{"formula": "211 MAX phase vanadium aluminum carbide", "case": "(0001) surface", "xc": "the study of adsorption in HSE06 (starting from r2SCAN's structures)", "HSE06 adsorption energy of H [eV]": -1.22}
{"formula": "orthorhombic BaPd₅Sn₃", "sg": "Cmcm", "case": "(001) surface", "xc": "the study of adsorption in HSE06 (starting from r2SCAN's structures)", "HSE06 adsorption energy of H [eV]": -0.468, "HSE06 adsorption energy of CO [eV]": -1.27, "atomic hydrogen adsorption energy minus CO adsorption energy with the HSE06 hybrid functional [eV]": 0.80}